Calculated properties

When BaSrS2 (R-3m) is calculated with r2SCANh, the unit cell volume (hexagonal axes) is 362.4 Å³ and the number of atoms in the cell is 12.

When Sr2Cu3Ge5 (Ibam) is calculated with r²SCAN, the unit cell volume (40 atoms) is 760.4 Å³.